Simulation summary

Compound & Space group & Theory & ω$_{p}$ [eV] & Fermi-surface rms average of v$_{F}$ [×10⁵ m/s] & λ × ρ$_{0}$ [×10⁻¹⁶ Ω m²] & Minimum plasma frequency [eV] & ω$_{p}$,max [eV] & ρ × λ (best axis) [×10⁻¹⁶ Ω m²] \\
\hline
LaNb$_{2}$N$_{3}$ & Immm, #71 & r2SCAN & 4.36 & 4.92 & 13.9 & 3.33 & 5.76 & 8.47 \\
YPt$_{2}$AlSi & P4/nmm, #129 & r2SCAN & 4.92 & 5.60 & 12.1 & 3.92 & 5.35 & 9.93 \\